Computed values

When triclinic TaAlSe2S2 (No. 2) is calculated with r2SCAN+D3(BJ) (remark: doubtful: the cell and its end members may not have kept one structure), the energy of mixing from AlTaS4 and AlTaSe4 in the P2/m structure is 5.387 meV/atom.